Computed values

TaNiP (space group Pnma) by r2SCAN -> total magnetic moment 0.00 μB per formula unit